Simulation summary

When a Fe dopant on an Al site (FeAl) in Sr₃AlP₃ (Cmce, no. 64) is calculated with r2SCAN+rVV10 with HSE06 band edges, the emission bandwidth at 300 K for hole capture by a center of charge -1 is 0.34 eV.